formula & symmetry & case & functional & remark & result \\
\hline
Mn2PS6 & P-31m, #162 & - & r2SCAN+rVV10 & - & manganese 3d occupation number per atom 5.4; mean energy of the filled manganese 3d states measured from the valence band edge -3.72 eV; phosphorus 3p occupation number per atom 2.8; sulfur 3p occupation number per atom 4.5; mean energy of the filled sulfur 3p states measured from the valence band edge -3.78 eV \\
Be3Fe4Si3O12Se & P2 & - & HSE06 hybrid DFT & - & calculated energy band gap 3.69 eV \\
amorphous Ge24Se76 & - & - & r2SCAN+rVV10 & a learned potential made the glass & harmonic specific heat at 500 K 0.315 J/g·K; harmonic specific heat at 600 K 0.317 J/g·K \\
La3AgSiS7 & P63, #173 & at 300 K & r2SCAN meta-GGA & - & median group velocity of heat-carrying phonons along the direction of lowest thermal conductivity 1.8 km/s; τ_median of heat carriers along the axis of smallest κ 17 ps \\